{"compound": "Co2 Pd1 Te2", "space_group": "I4/mmm, tetragonal", "method": "r²SCAN", "unit-cell volume [Å³]": 186.2, "number of formula units Z": 2}
{"compound": "CsRb3Te2Cl8Br4", "space_group": "P-4m2", "method": "HSE", "unit-cell volume (18 atoms) [Å³]": 618.6}
{"compound": "Br1 Co1 P1 Rb1", "space_group": "Cc, monoclinic", "method": "revPBE", "unit-cell volume [Å³]": 510.0, "number of formula units Z": 4}
{"compound": "Li3Al2", "space_group": "R-3m", "method": "r2SCAN+rVV10", "unit-cell volume (hexagonal axes, 15 atoms) [Å³]": 241.5, "volume per atom [Å³]": 16.10}
{"compound": "As1 Se3 Tl3", "space_group": "R3m, rhombohedral", "method": "HSE", "unit-cell volume (hexagonal axes) [Å³]": 648.4, "number of formula units Z": 3}
{"compound": "Cu2 Mg3 Rh1", "space_group": "P3̄m1, trigonal", "method": "AM05", "unit-cell volume (Z = 1) [Å³]": 88.99, "volume per atom [Å³]": 14.83}
{"compound": "Mn2 Nb1 Ni9", "space_group": "P4/mmm, tetragonal", "method": "r²SCAN", "unit-cell volume [Å³]": 138.2, "number of atoms in the cell": 12, "volume per atom [Å³]": 11.52}
{"compound": "Fe7 Ni2", "space_group": "P3̄1m, trigonal", "method": "HISS", "unit-cell volume (Z = 1) [Å³]": 114.3, "volume per atom [Å³]": 12.70}
{"compound": "InGaNAs", "space_group": "R3m", "method": "GGA-PBE", "unit-cell volume (hexagonal axes, 12 atoms) [Å³]": 238.0}
{"compound": "Sb3 Sc1 Se1 Te5", "space_group": "Cm, monoclinic", "method": "SevenNet-0+D3(BJ) (machine-learned potential)", "unit-cell volume (Z = 2) [Å³]": 572.3}
{"compound": "KTl2NiF6", "space_group": "C2/m", "method": "PBE+U", "unit-cell volume [Å³]": 368.0, "number of atoms in the cell": 20}
{"compound": "As1 Fe2 O6 Sb1", "space_group": "R3m, rhombohedral", "method": "GGA-PBE", "remark": "not the ground state", "unit-cell volume (hexagonal axes) [Å³]": 419.7, "number of formula units Z": 3}
{"compound": "Nb6CN2", "space_group": "P-31m", "method": "SevenNet-0 (machine-learned potential)", "unit-cell volume [Å³]": 126.2, "number of formula units Z": 1, "volume per atom [Å³]": 14.02}
{"compound": "N4 W1 Zn3", "space_group": "I4̄2m, tetragonal", "method": "PET-MAD-S 1.6 (machine-learned potential)", "unit-cell volume (Z = 2) [Å³]": 193.3}
{"compound": "N2 O1 Ti2", "space_group": "Cmc2₁, orthorhombic", "method": "MACE-MPA-0 (machine-learned potential)", "unit-cell volume (Z = 4) [Å³]": 337.1}
{"compound": "B3 BeS", "method": "B3LYP", "unit-cell volume [Å³]": 117.5, "number of atoms in the cell": 8, "volume per atom [Å³]": 14.69}
{"compound": "N2 Nb1 Ti2", "space_group": "Immm, orthorhombic", "method": "r²SCAN", "unit-cell volume (Z = 2) [Å³]": 116.6, "volume per atom [Å³]": 11.66}
{"compound": "B2Al5As4Sb3", "space_group": "R3m", "method": "GGA-PBEsol", "unit-cell volume (hexagonal axes, Z = 3) [Å³]": 944.7}
{"compound": "C4 Ge1 Si3", "space_group": "Amm2, orthorhombic", "method": "N12", "unit-cell volume [Å³]": 174.1, "number of atoms in the cell": 16}
{"compound": "Nb5 Ti1", "space_group": "C2/m, monoclinic", "method": "PET-OMAD-S (machine-learned potential)", "unit-cell volume [Å³]": 208.0, "number of atoms in the cell": 12}
{"compound": "Al4Sb3As", "space_group": "I-42m", "method": "r²SCAN", "unit-cell volume [Å³]": 443.0, "number of atoms in the cell": 16}
{"compound": "Al1 O4 P1", "space_group": "P2₁, monoclinic", "method": "r²SCAN", "unit-cell volume [Å³]": 184.2, "number of atoms in the cell": 12, "volume per atom [Å³]": 15.35}
{"compound": "Bi1 S2 Sn1", "space_group": "R3̄m, rhombohedral", "method": "r²SCAN", "unit-cell volume (hexagonal axes, Z = 3) [Å³]": 297.4, "volume per atom [Å³]": 24.78}
{"compound": "F3 O1 P1", "space_group": "P3̄m1, trigonal", "method": "r2SCAN+D4", "unit-cell volume (10 atoms) [Å³]": 143.4}